Computed values

La2RuCu [Fm-3m, No. 225]
functional: r2SCAN
unit cell volume (Z = 4): 368.8 Å³

Co3NiSi8 [Cmmm]
functional: PBEsol
volume of the conventional unit cell: 301.5 Å³
number of formula units Z: 2
volume per atom: 12.56 Å³

BaSrPd2Ge6 [Amm2, No. 38]
functional: SCAN+rVV10
volume of the conventional unit cell: 413.2 Å³
number of formula units Z: 2

Na2CaCdAs2 [Pmc21, No. 26]
functional: r2SCAN
conventional cell volume: 282.4 Å³
number of formula units Z: 2
volume per atom: 23.53 Å³